r²SCAN+SOC run on trigonal CsSrGaCl₆ (space group P312) finished: volume of the conventional unit cell (Z = 1) = 318.1 Å³
r²SCAN+U+rVV10 run on MnSO4 (space group Cmcm) finished: volume of the conventional unit cell (Z = 4) = 285.6 Å³
MACE-MPA-0+D3(BJ) (machine-learned potential) run on trigonal ordered MoS₀.₅SeTe₀.₅ (space group P3m1) finished: volume of the conventional unit cell (6 atoms) = 123.3 Å³
r²SCAN run on monoclinic Ti₃Nb₂Ru₅ (space group P2/m) finished: volume of the conventional unit cell = 149.4 Å³, number of formula units Z = 1
r²SCAN run on hexagonal ThAsH (space group P6₃/mmc) finished: volume of the conventional unit cell (Z = 2) = 111.5 Å³
r²SCAN run on monoclinic Y₃FeNi (space group C2/m) finished: volume of the conventional unit cell = 470.6 Å³, number of formula units Z = 4
GFN1-xTB (tight binding) run on RuO2 (space group P42/mnm) finished: volume of the conventional unit cell (Z = 2) = 63.30 Å³
MS-PBEl run on tetragonal TiSnO₄ (space group I4̄m2) finished: volume of the conventional unit cell = 155.4 Å³, number of atoms in the cell = 12, volume per atom = 12.95 Å³
r²SCAN run on tetragonal CdGa₂SnAs₄ (space group I4̄2m) finished: volume of the conventional unit cell (Z = 2) = 407.6 Å³
r²SCAN+U run on cubic CeMn₃Rh₄O₁₂ (space group Im3̄) finished: volume of the conventional unit cell = 426.0 Å³, number of atoms in the cell = 40
MACE-MPA-0 (machine-learned potential) run on tetragonal HfZrLi₂ (space group P4mm) finished: volume of the conventional unit cell = 85.36 Å³, number of formula units Z = 1
GGA-PBEsol run on NaLa2FeO6 (space group R-3) finished: volume of the conventional unit cell (hexagonal axes, 30 atoms) = 362.1 Å³
r²SCAN+rVV10 run on triclinic Ga₂Al₃Sb₃Te₃ (space group P1) finished: volume of the conventional unit cell = 329.7 Å³, number of formula units Z = 1
GGA-PBEsol run on V3Al (space group P4/mmm) finished: volume of the conventional unit cell = 54.06 Å³, number of formula units Z = 1
r²SCAN run on hexagonal TaSiN₃ (space group P6₃/mmc) finished: volume of the conventional unit cell (10 atoms) = 101.9 Å³, volume per atom = 10.19 Å³
LDA run on TiN (space group P63/mmc) finished: volume of the conventional unit cell = 36.40 Å³, number of formula units Z = 2
r²SCAN run on one-dimensional long-period superstructure PdCu₃ (space group P4/mmm) finished: volume of the conventional unit cell (Z = 7) = 348.3 Å³, volume per atom = 12.44 Å³
r²SCAN run on LaNiBH (space group P4/nmm) finished: volume of the conventional unit cell = 109.8 Å³, number of atoms in the cell = 8
r²SCAN run on Au3Si2 (space group R-3c) finished: volume of the conventional unit cell (hexagonal axes) = 553.2 Å³, number of atoms in the cell = 30
r²SCAN run on monoclinic Y₆TeSe₂S₃ (space group C2/m) finished: volume of the conventional unit cell = 562.6 Å³, number of atoms in the cell = 24
GGA-PBEsol run on monoclinic LuBiO₄ (space group P2/c) finished: volume of the conventional unit cell (Z = 2) = 150.2 Å³, volume per atom = 12.51 Å³
r²SCAN run on triclinic PtCoGa (space group P1̄) finished: volume of the conventional unit cell = 82.06 Å³, number of formula units Z = 2, volume per atom = 13.68 Å³
r²SCAN+SOC run on tetragonal BeHg₄Se₅ (space group I4̄) finished: volume of the conventional unit cell (20 atoms) = 524.0 Å³
r²SCAN run on rhombohedral Ti₃N (space group R3̄c) finished: volume of the conventional unit cell (hexagonal axes, 24 atoms) = 330.3 Å³
r²SCAN run on monoclinic W₃TaSi₈ (space group P2/m) finished: volume of the conventional unit cell (12 atoms) = 164.1 Å³, volume per atom = 13.68 Å³
optB88-vdW run on monoclinic AgCoS₂ (space group C2/m) finished: volume of the conventional unit cell = 139.5 Å³, number of atoms in the cell = 8, volume per atom = 17.43 Å³
r²SCAN run on rhombohedral molybdenum triboride (space group R3̄m) finished: volume of the conventional unit cell (hexagonal axes) = 219.4 Å³, number of formula units Z = 6, volume per atom = 9.140 Å³
EAM (force field) run on tetragonal Fe₂PtPd (space group P4/mmm) finished: volume of the conventional unit cell (4 atoms) = 52.25 Å³
PBEsol+U run on MgZnZr6O2 (space group Fm-3m) finished: volume of the conventional unit cell (40 atoms) = 691.9 Å³
GGA-PBEsol run on L10 PtZn (space group P4/mmm) finished: volume of the conventional unit cell (2 atoms) = 27.93 Å³
PET-MAD-S 1.6 (machine-learned potential) run on monoclinic Y₆As₂SbBi₃ (space group C2/m) finished: volume of the conventional unit cell = 691.7 Å³, number of formula units Z = 2
r²SCAN run on monoclinic HfFeCu₂ (space group P2₁) finished: volume of the conventional unit cell (48 atoms) = 661.0 Å³